{"formula": "NiPdAl3", "sg": "P-3m1, #164", "xc": "DFT (r2SCAN)", "density [g/cm³]": 5.54, "cohesive energy [eV/atom]": 4.61, "states at Fermi level [per eV per atom]": 0.235}
{"formula": "CaYTl2", "sg": "Fm-3m, #225", "xc": "DFT (PBE)", "density [g/cm³]": 7.85, "energy above competing phases [meV/atom]": 21, "cohesive energy [eV/atom]": 2.92, "states at Fermi level [per eV per atom]": 0.65}
{"formula": "AgO2", "sg": "Cccm, #66", "xc": "DFT (r2SCAN)", "density [g/cm³]": 5.92, "energy above competing phases [meV/atom]": 205, "cohesive energy [eV/atom]": 2.76, "states at Fermi level [per eV per atom]": 0.32}
{"formula": "HfAs", "sg": "Fm-3m", "xc": "DFT (r2SCAN)", "density [g/cm³]": 10.70, "cohesive energy [eV/atom]": 5.67, "states at Fermi level [per eV per atom]": 0.45}
{"formula": "TlHf2Te4", "sg": "P-3m1", "case": "no spin", "xc": "r2SCAN+rVV10", "density [g/cm³]": 8.36, "cohesive energy [eV/atom]": 4.51, "states at Fermi level [per eV per atom]": 0.421}
{"formula": "ZrGeSb", "sg": "P4/nmm, #129", "xc": "DFT (r2SCAN)", "density [g/cm³]": 7.46, "cohesive energy [eV/atom]": 4.69, "states at Fermi level [per eV per atom]": 0.32}
{"formula": "CuGaSiTe4", "sg": "I-4", "xc": "r2SCAN+rVV10", "density [g/cm³]": 5.52, "energy above competing phases [meV/atom]": 3, "cohesive energy [eV/atom]": 3.36, "lab value": "CuGaSiTe4 (tetragonal): density 5.25 g/cm³ (calculated from X-ray cell)"}
{"formula": "ordered ZrGe0.5Si0.5", "sg": "P2_1/m, #11", "xc": "DFT (PBE)", "density [g/cm³]": 6.40, "energy above competing phases [meV/atom]": 0, "cohesive energy [eV/atom]": 6.05, "states at Fermi level [per eV per atom]": 0.22}
{"formula": "NbOCl2F", "sg": "P-421m", "xc": "r2SCAN+rVV10", "density [g/cm³]": 3.02, "energy above competing phases [meV/atom]": 34, "cohesive energy [eV/atom]": 5.01}
{"formula": "monoclinic LaTaO4", "xc": "DFT (r2SCAN)", "density [g/cm³]": 7.78, "energy above competing phases [meV/atom]": -54, "cohesive energy [eV/atom]": 7.40}
{"formula": "OsTa2S2", "sg": "I4/mmm, #139", "xc": "r2SCAN+rVV10", "density [g/cm³]": 12.35, "energy above competing phases [meV/atom]": 334, "cohesive energy [eV/atom]": 6.88, "states at Fermi level [per eV per atom]": 0.77}
{"formula": "TlAgHfTe3", "sg": "Cmc21", "xc": "DFT (r2SCAN)", "density [g/cm³]": 7.98, "cohesive energy [eV/atom]": 3.62}
{"formula": "CeNiSn", "sg": "Pnma", "xc": "DFT (r2SCAN)", "density [g/cm³]": 8.13, "energy above competing phases [meV/atom]": 27, "cohesive energy [eV/atom]": 4.59, "states at Fermi level [per eV per atom]": 1.07}
{"formula": "LiSc2TaC2", "sg": "P6_3/mmc, #194", "case": "spin-unpolarized", "xc": "DFT (r2SCAN)", "density [g/cm³]": 5.19, "cohesive energy [eV/atom]": 6.05, "states at Fermi level [per eV per atom]": 0.53}
{"formula": "GdAsO4", "sg": "Cmcm, #63", "xc": "DFT (PBE)", "density [g/cm³]": 5.25, "energy above competing phases [meV/atom]": 79, "cohesive energy [eV/atom]": 5.45}
{"formula": "U2RhC2", "sg": "I4/mmm, #139", "xc": "DFT (r2SCAN)", "density [g/cm³]": 13.17, "energy above competing phases [meV/atom]": -7, "cohesive energy [eV/atom]": 6.75, "states at Fermi level [per eV per atom]": 0.71}
{"formula": "LiOH·3H2O", "sg": "P1, #1", "xc": "r2SCAN+D4", "density [g/cm³]": 1.58}
{"formula": "RbGaS3", "sg": "P21/c", "xc": "DFT (r2SCAN)", "density [g/cm³]": 2.95, "energy above competing phases [meV/atom]": 39, "cohesive energy [eV/atom]": 3.45}
{"formula": "Li2FeInO4", "sg": "Pmm2, #25", "xc": "DFT (r2SCAN)", "density [g/cm³]": 4.43, "cohesive energy [eV/atom]": 4.56}
{"formula": "CaPd2Cd", "sg": "Cmcm, #63", "xc": "DFT (r2SCAN)", "density [g/cm³]": 7.48, "energy above competing phases [meV/atom]": 87, "cohesive energy [eV/atom]": 3.37, "states at Fermi level [per eV per atom]": 0.38}
{"formula": "Ta2Ni3Ir2Pt", "sg": "Amm2", "xc": "DFT (r2SCAN)", "density [g/cm³]": 16.90, "energy above competing phases [meV/atom]": 27, "cohesive energy [eV/atom]": 6.76, "states at Fermi level [per eV per atom]": 0.24}
{"formula": "FeAlF6", "sg": "R-3, #148", "xc": "r2SCAN+U", "density [g/cm³]": 3.51, "energy above competing phases [meV/atom]": 13}
{"formula": "Cs2AlClF4", "sg": "I4/mcm, #140", "xc": "DFT (r2SCAN)", "density [g/cm³]": 2.84, "energy above competing phases [meV/atom]": 132, "cohesive energy [eV/atom]": 4.39}
{"formula": "KBiF4", "sg": "P4/mmm", "xc": "r2SCAN+rVV10", "density [g/cm³]": 5.57, "energy above competing phases [meV/atom]": 35, "cohesive energy [eV/atom]": 3.98}
{"formula": "CsHgI3", "sg": "P2_1/c, #14", "xc": "r2SCAN+rVV10", "density [g/cm³]": 5.39, "cohesive energy [eV/atom]": 2.11}
{"formula": "NbOs2B6", "sg": "Cmcm, #63", "xc": "DFT (r2SCAN)", "density [g/cm³]": 10.62, "cohesive energy [eV/atom]": 7.01, "states at Fermi level [per eV per atom]": 0.22}
{"formula": "CaLaPdH5", "sg": "I4mm, #107", "xc": "DFT (r2SCAN)", "density [g/cm³]": 5.11, "energy above competing phases [meV/atom]": 27, "cohesive energy [eV/atom]": 3.36, "states at Fermi level [per eV per atom]": 0.10}
{"formula": "RbMnAs", "sg": "P4/nmm", "xc": "r2SCAN+rVV10", "density [g/cm³]": 4.58, "cohesive energy [eV/atom]": 3.11}
{"formula": "YMgCu", "sg": "P-62m, #189", "xc": "DFT (r2SCAN)", "density [g/cm³]": 4.60, "cohesive energy [eV/atom]": 3.46, "states at Fermi level [per eV per atom]": 0.774}
{"formula": "Ca2CoH5", "sg": "I4mm, #107", "xc": "DFT (r2SCAN)", "density [g/cm³]": 2.79, "energy above competing phases [meV/atom]": 19, "cohesive energy [eV/atom]": 3.13}
{"formula": "Li2Ni3AsO8", "sg": "R-3", "xc": "r2SCAN+U", "density [g/cm³]": 4.87, "energy above competing phases [meV/atom]": 15}
{"formula": "KNaAl2S4", "sg": "I-4, #82", "xc": "r2SCAN+rVV10", "density [g/cm³]": 2.18, "energy above competing phases [meV/atom]": 43, "cohesive energy [eV/atom]": 4.16}